DFT results

Cd2Zn2S3Se (Fmm2) was studied in MS0 (remark: doubtful: it includes the strain energy of another functional's geometry), where its formation energy per atom equals -0.70 eV/atom. Within PBEsol, Mg12Zn2In3Ga (P-6) (+3% biaxial strain in (10-10), no Poisson relaxation) is found to have a DOS near E_F (about ±0.4 eV) of 0.409 states/eV per atom, a strain energy per atom of 11.70 meV/atom and an avg. in-plane stress (+ = tension) of 2.651 GPa. TiPdAl (P6_3/mmc) was studied in EAM (force field), where its bulk modulus K equals 93 GPa. Within r²SCAN+rVV10, C14H18Br2I2N2 (P-1) is found to have a stiffness coefficient c11 of 14.9 GPa, a stiffness coefficient c12 of 7.5 GPa, a stiffness coefficient c13 of 4.1 GPa, a stiffness coefficient c22 of 20.2 GPa, a stiffness coefficient c23 of 6.8 GPa and a stiffness coefficient c33 of 34.8 GPa. Ti2CoGe2 (C2/m) was studied in r²SCAN, where its average net Bader charge per Ti atom equals 1.35 e, its average net Bader charge per Co atom equals -0.86 e and its average net Bader charge per Ge atom equals -0.92 e. Within r²SCAN+rVV10, Rb3Np2S7 (Cmmm) is found to have a magnetic moment of 0.00 μB/atom. Within r²SCAN, Ba2SeO5 (I4mm) (remark: without LO-TO splitting) is found to have an ω_max(Γ) of 809 cm^-1. HfZrC2 (P4/mmm) was studied in PBEsol, where its formation energy per atom equals -0.98 eV/atom.